Calculated properties

YZr₅Si₅O₂₀(PO₄) in C222 | r²SCAN | electrons per atom (filled shells, Y 4d) 1.2 | band centre from the valence band top (filled shells, Y 4d) -3.10 eV | electrons per atom (filled shells, Zr 4d) 1.7 | band centre from the valence band top (filled shells, Zr 4d) -3.52 eV | electrons per atom (filled shells, Si 3p) 0.8 | band centre from the valence band top (filled shells, Si 3p) -4.13 eV
BaNiCuSi in P6̄m2 | r²SCAN | electrons per atom (filled shells, Si 3p) 3.7 | band centre from the Fermi level (filled shells, Si 3p) -3.17 eV